According to DFT (r2SCAN), Y4Rh2Au [R-3m, no. 166] has a field gradient Vzz (Rh) of -1.08 ×10²¹ V/m² and a field gradient's asymmetry (Rh) of 0.00.